Computed values

formula & symmetry & method & unit cell volume (Z = 4) [Å³] \\
\hline
Mg2SiO4 & I-42d & rigid-ion Morse (force field) & 325.2 \\